First-principles data

compound, symmetry, case, method, remark, energy of substitution [eV]
NiAs-type titanium(II) sulfide, -, "point defect In_Ti, 1 of 18 replaced", PET-OMat-S (machine-learned potential), -, 4.3
PbRu2TiO6, R3, "point defect Bi_Pb, 1 of 4 replaced", WC, doubtful: it includes the strain energy of another functional's geometry, 0.3
K2LiScCl6, I4/m, "point defect Cs_K, 1 of 10 replaced", HSE06, -, -0.1
Hf4Co7Ge6, Im-3m, "point defect Ni_Co (6-fold site), 1 of 14 replaced", PBEsol, -, 0.2
VMo4GeSi2, C2/c, "point defect Zn_Ge, 1 of 4 replaced", r2SCAN+SOC, doubtful: it includes the strain energy of another functional's geometry, -0.1